Computed values

r²SCAN+SOC predicts that Ga2SrBa2As4 (No. 12) (remark: The undoped crystal's own electrons and holes change the coefficient by 10 μV/K or more up to 10¹⁹ per cm³ at 300 K, up to 10²⁰ at 600 K and up to 10²⁰ at 900 K, and the second set's often at heavier doping and lower temperature too. Those values, of which some even have their sign reversed, hang on the gap, and on giving electrons and holes the same relaxation time. r2SCAN usually makes a gap too narrow. HSE06 gives these bands a gap of 0.44 eV) has an intrinsic Seebeck coefficient at 300 K with DOS scattering of -215 μV/K, an intrinsic Seebeck coefficient at 600 K with DOS scattering of -135 μV/K and an intrinsic Seebeck coefficient at 900 K with DOS scattering of -131 μV/K.